First-principles data

crystal; functional; shortest interatomic distance across the interface [Å]; interfacial dipole energy [eV]
tetragonal Ba2Nb5O9(001) grown on tetragonal K2MgH4(001), fit 2; r2SCAN+rVV10; 2.04; 1.47
R-3m Bi(01-12) on P2/c NiWO4(010); r2SCAN+rVV10; 3.26; -0.785
fcc Rh(100) grown on tetragonal AlInAs2(001) [zincblende (100)]; r2SCAN+rVV10; 2.38; 1.11